Calculated properties

AcAs (actinium arsenide) in Fm$\bar{3}$m, #225, temperature: 300 by Boltzmann equation in PET-MAD, on a structure that the potential relaxed and DFT didn't => share of the lattice thermal conductivity that is tunnelling between modes at 300 K by the Boltzmann equation in a learned potential 0.00 %, share of the heat-carrying phonons' scattering that is by four-phonon collisions at 300 K by the Boltzmann equation in a learned potential 9.0 %, free path beyond which half of the heat is carried at 300 K by the Boltzmann equation in a learned potential 76.0 nm, lattice thermal conductivity along a at 300 K by the Boltzmann equation in a learned potential 15.37 W/(m K), lattice thermal conductivity along b at 300 K by the Boltzmann equation in a learned potential 15.37 W/(m K), lattice thermal conductivity along c at 300 K by the Boltzmann equation in a learned potential 15.37 W/(m K)